DFT results

- calcium neptunium vanadium oxide CaNpVO6 (space group No. 15): r2SCAN hull distance 67 meV/atom, E_coh 6.19 eV atom⁻¹, D_calc 5.29 g cm⁻³, formation enthalpy with spin-orbit coupling -3.071 eV atom⁻¹
- sodium platinum chloride Na2PtCl6 (space group No. 14): r2SCAN hull distance 0.0 meV/atom, E_coh 3.06 eV atom⁻¹, D_calc 3.57 g cm⁻³, formation enthalpy with spin-orbit coupling -1.334 eV atom⁻¹ [lab value: Na2PtCl6 (phase not stated): formation enthalpy = -1125.5 kJ/mol (single crystal, 298 K)]
- potassium neptunium vanadium sulfide K2Np2VS6 (space group No. 12): r²SCAN+rVV10 hull distance 46 meV/atom, E_coh 4.89 eV atom⁻¹, D_calc 4.59 g cm⁻³, formation enthalpy with spin-orbit coupling -1.695 eV atom⁻¹
- C4H32N2O20P4Zn (space group P-1): r²SCAN+rVV10 hull distance 66 meV/atom, E_coh 4.09 eV atom⁻¹, D_calc 1.92 g cm⁻³
- Ba3Mn2PtO9 (space group R-3m): r²SCAN+U hull distance 7 meV/atom, D_calc 7.08 g cm⁻³, formation enthalpy with spin-orbit coupling -2.299 eV atom⁻¹
- cesium bismuth magnesium selenide CsBiMgSe3 (space group No. 11): r²SCAN+rVV10 hull distance 24 meV/atom, E_coh 3.30 eV atom⁻¹, D_calc 4.96 g cm⁻³, formation enthalpy with spin-orbit coupling -1.043 eV atom⁻¹
- francium lithium hydride Fr2LiH3 (space group No. 63): r²SCAN+rVV10 hull distance 20 meV/atom, D_calc 5.15 g cm⁻³, formation enthalpy with spin-orbit coupling -0.295 eV atom⁻¹
- zinc antimonate (space group No. 136): r2SCAN hull distance 0.0 meV/atom, E_coh 4.23 eV atom⁻¹, D_calc 6.60 g cm⁻³, formation enthalpy with spin-orbit coupling -1.595 eV atom⁻¹ [lab value: density = 6.64 g/cm³ (ordonezite)]